Simulation summary

Q: What does HSE give for a substitutionally disordered alloy of La₂Cu₀.₇₅Pd₀.₂₅O₄ (I4/mmm, no. 139)?
A: The calculated band gap is 2.23 eV.

Q: What does HSE06+D3(BJ) give for HfTaS₂Se₂ (C2/m, no. 12) (-1.5% isotropic strain within the (100) plane)?
A: The calculated band gap is 0.00 eV.

Q: What does TASK give for BaZnO₂ (barium zincate) (Cmcm, no. 63) (-1.5% isotropic strain within the (001) plane)?
A: The calculated band gap is 3.95 eV.

In the lab, unstrained GaS (P63/mmc) shows a band gap of 2.5 eV.
Q: What does r2SCAN0 give for β-gallium(II) sulfide (-1.5% uniaxial deformation along [112̄0])?
A: The calculated band gap is 3.40 eV.